First-principles data

SrPd3O4 (Pm-3n), (110) surface, ending in half a plane of SrO2 over Pd | r2SCAN | tensile surface stress averaged over directions: 2.3 N/m
C₁₀H₉BrO₃ (P2₁, No. 4) | r2SCAN+rVV10 shifted to the HSE06 gap | refractive index at 589 nm (along b): 1.72 | refractive index at 589 nm (along a): 1.77 | refractive index at 589 nm (perpendicular to the ab plane): 1.79
ordered SnI₁.₅Cl₀.₅ (C2/m, No. 12) | r2SCAN+rVV10 | field gradient Vzz (Cl): -1.25 ×10²¹ V/m² | field gradient's asymmetry (Cl): 0.12 | quadrupole coupling size (Cl): 2.47 MHz | highest NQR line (Cl): 1.24 MHz
Cs₂Ac₂ZrSe₆ (cesium actinium zirconium selenide) (C2/m, No. 12), Al substituting for Zr (Al_Zr), in the growth regime where the defect forms most readily | r2SCAN+rVV10 with HSE06 band edges | formation energy with Fermi level at valence band top (charge +3): 0.62 eV | formation energy with Fermi level at valence band top (charge +2): 0.90 eV | formation energy with Fermi level at valence band top (charge +1): 1.39 eV | formation energy with Fermi level at valence band top (charge 0): 1.96 eV | formation energy with Fermi level at valence band top (charge -1): 3.07 eV
KPu(PO₄)₂ (C2/m, No. 12) | r2SCAN | effective density of valence states at 300 K: 1.8e+20 per cm³ | distance to the next valence band of its spin: 0.05 eV | distance to the valence top of the other spin: 0.15 eV
RbSb2(C2O4)F5 (P212121) | r2SCAN | mean electron effective mass: 10.00 electron masses
FeIr2 (I4/mmm) | r2SCAN | bulk modulus: 278 GPa
ScPd₂Sb (scandium palladium antimonide) (Pmmn, No. 59) | r2SCAN | states at the Fermi level per eV per atom of its element (Sc 3d): 0.21 | states at the Fermi level per eV per atom of its element (Pd 4d): 0.051 | states at the Fermi level per eV per atom of its element (Sb 5s): 0.023 | states at the Fermi level per eV per atom of its element (Sb 5p): 0.064
PdSi4P4 (P1), at 300 K | r2SCAN | frequency below which heat is carried (50%): 60 cm-1 | frequency below which heat is carried (90%): 134 cm-1
monoclinic HfO₂, Sr-W pair (Sr_Hf–W_Hf) | HSE06 (remark: the host may rearrange around Sr_Hf–W_Hf(+2); the host may rearrange around Sr_Hf(0)) | binding energy (positive if they attract) (Sr_Hf(0) + W_Hf(+2) → Sr_Hf–W_Hf(+2)): 0.43 eV
Ti2Ni3Pt3 (Pmmm) | r2SCAN | bulk modulus: 235 GPa
Nb₂PtTe₆ (niobium platinum telluride) (C2/m, No. 12) | r2SCAN+rVV10 | nearest neighbours (Pt–Te): 2.62 Å | nearest neighbours (Nb–Te): 2.81 Å
TiTaFeIr (F-43m) | r2SCAN | permittivity at 633 nm (ε1): 0.85 | permittivity at 633 nm (ε2): 24
intermetallic MoMnPt₆ (P4/mmm, No. 123) | r2SCAN | bulk modulus: 251 GPa
Ag₃Mg₂SbO₆ (P3₁12, No. 151) | r2SCAN | shear modulus: 41.4 GPa | Young's modulus: 112 GPa | Poisson ratio: 0.35 | density: 6.32 g/cm³ | hydrostatic bulk modulus: 116 GPa | universal anisotropy index: 7.0
CaFe₂Si₄O₁₂ (111̄) (C2, No. 5), terminated by Ca₀.₅O (out of CaO) over Si, from the bulk band edges | r2SCAN+U | surface ionization energy: 7.44 eV